Ni<sub>2</sub>Fe (#12), (100)-oriented surface, FeNi termination above 2 Ni | r2SCAN | surface energy per unit area: 2.39 J m-2
Al<sub>2</sub>CuRh (#225), (331)-oriented surface | r2SCAN+rVV10 | surface energy per unit area: 1.83 J m-2
In4Se (I4/m), (231) surface | r2SCAN+rVV10 (remark: perhaps lowered by a distortion) | surface energy per unit area: 0.36 J m-2
triple perovskite Os<sub>2</sub>Ba<sub>3</sub>LiO<sub>9</sub>, (0001)-oriented surface | r2SCAN | surface energy per unit area: 0.61 J m-2
ordered PdIn<sub>0.5</sub>Al<sub>0.5</sub> (#123), (110)-oriented surface, 4.3-Å-thick slab | PBEsol | surface energy per unit area: 1.25 J m-2
WCd<sub>8</sub>Hg<sub>3</sub>Te<sub>12</sub> (#1), (111)-oriented surface | r2SCAN+rVV10 | surface energy per unit area: 0.29 J m-2
AuPt<sub>9</sub>As<sub>2</sub>Se<sub>6</sub> (#1), (001)-oriented surface | PBEsol | surface energy per unit area: 0.83 J m-2
α-Na<sub>3</sub>PS<sub>4</sub>, (100)-oriented surface | r2SCAN+rVV10 | surface energy per unit area: 0.42 J m-2
MoZr<sub>2</sub>Mg (#123), (110)-oriented surface, 9.6-Å-thick slab | r2SCAN | surface energy per unit area: 1.73 J m-2
YNiAl2 (Cmcm), (041) surface, no spin | r2SCAN | surface energy per unit area: 1.58 J m-2
PaTe<sub>5</sub> (#63), (010)-oriented surface | r2SCAN+rVV10 | surface energy per unit area: 0.13 J m-2
FeSi<sub>2</sub> (#123), (101)-oriented surface, 9.5-Å-thick slab | SG4 (remark: doubtful: it includes the strain energy of another functional's geometry) | surface energy per unit area: 1.97 J m-2
Mn<sub>4</sub>Po<sub>3</sub>Se (#121), (112)-oriented surface, NM calculation | r2SCAN (remark: may be polar) | surface energy per unit area: 0.40 J m-2
AuScGe (#216), (100)-oriented surface | r2SCAN (remark: may be polar) | surface energy per unit area: 1.62 J m-2
Re<sub>5</sub>MoTi<sub>4</sub> (#123), (101)-oriented surface | r2SCAN | surface energy per unit area: 3.33 J m-2
MnTiAs (#189), (21-31)-oriented surface | r2SCAN+rVV10 | surface energy per unit area: 1.81 J m-2
W<sub>3</sub>V (#225), (211)-oriented surface | r2SCAN | surface energy per unit area: 3.73 J m-2
HfZrO (Pmn21), (001) surface | r2SCAN | surface energy per unit area: 1.91 J m-2
MoZnN<sub>2</sub> (#186), (20-21)-oriented surface | r2SCAN (remark: may be polar) | surface energy per unit area: 2.08 J m-2
Zr<sub>2</sub>In<sub>2</sub>CdS<sub>8</sub> (#44), (013)-oriented surface | r2SCAN | surface energy per unit area: 0.42 J m-2
T2-Ta<sub>5</sub>SiB<sub>2</sub>, (102)-oriented surface | r2SCAN | surface energy per unit area: 3.15 J m-2
chalcopyrite AlCuSe<sub>2</sub>, (110)-oriented surface, AlCuSe2 termination above AlCuSe2 | r2SCAN | surface energy per unit area: 0.47 J m-2
Mo6Ni7 (R-3m), (10-11) surface, 8.0 Å film | r2SCAN+rVV10 | surface energy per unit area: 3.30 J m-2
Nb<sub>2</sub>Ti<sub>2</sub>CN<sub>3</sub> (#12), (010)-oriented surface, 6.1-Å-thick slab | PET-OMat-S (machine-learned potential) | surface energy per unit area: 2.47 J m-2
TmMn4Si2 (Cmmm), (010) surface | r2SCAN | surface energy per unit area: 1.83 J m-2
RuLiO<sub>3</sub> (#62), (001)-oriented surface, 10.0-Å-thick slab | PBEsol | surface energy per unit area: 1.08 J m-2
Al<sub>2</sub>Li<sub>3</sub> (#166), (0001)-oriented surface | r2SCAN | surface energy per unit area: 0.67 J m-2
Fe<sub>4</sub>N (#139), (112)-oriented surface | r2SCAN | surface energy per unit area: 2.20 J m-2
CuSn2As3 (Cc), (010) surface, 12.4 Å film | LDA (remark: doubtful: it includes the strain energy of another functional's geometry) | surface energy per unit area: 0.73 J m-2
Hg<sub>5</sub>O<sub>4</sub>Br<sub>2</sub> (#72), (010)-oriented surface | r2SCAN | surface energy per unit area: 0.20 J m-2
BaSrTiSnO6 (F-43m), (211) surface | r2SCAN | surface energy per unit area: 1.30 J m-2
ordered Sn<sub>0.5</sub>Ge<sub>0.5</sub>S (#26), (012)-oriented surface | r2SCAN+rVV10 | surface energy per unit area: 0.40 J m-2